Within r2SCAN meta-GGA, Zr6PdZn (Pm-3) is found to have a bare plasma frequency ωpl of 3.76 eV, an rms band velocity at the Fermi level of 2.89 ×10⁵ m/s, a ρ·λ of 11.5 ×10⁻¹⁶ Ω m² and a spin polarization of the current of 1 %.
InV2Cl6 (P-31m) was studied in r²SCAN+U+rVV10, where its bare plasma frequency ωpl equals 0.58 eV, its rms band velocity at the Fermi level equals 2.81 ×10⁵ m/s, its ρ·λ equals 439 ×10⁻¹⁶ Ω m², its lowest free-carrier plasma energy equals 0.53 eV, its ωp,max equals 0.60 eV and its ρλ product along the best axis equals 426 ×10⁻¹⁶ Ω m².
Within r2SCAN meta-GGA, La2Rh2In3 (C2/m) is found to have a bare plasma frequency ωpl of 3.42 eV, an rms band velocity at the Fermi level of 4.21 ×10⁵ m/s, a ρ·λ of 19.0 ×10⁻¹⁶ Ω m², a lowest free-carrier plasma energy of 2.90 eV, an ωp,max of 3.81 eV and a ρλ product along the best axis of 16.0 ×10⁻¹⁶ Ω m².
Within r2SCAN meta-GGA, MoRh4Zn3 (P4/mmm) is found to have a bare plasma frequency ωpl of 3.08 eV, an rms band velocity at the Fermi level of 3.81 ×10⁵ m/s, a ρ·λ of 20.8 ×10⁻¹⁶ Ω m², a lowest free-carrier plasma energy of 2.74 eV, an ωp,max of 3.67 eV and a ρλ product along the best axis of 16.1 ×10⁻¹⁶ Ω m².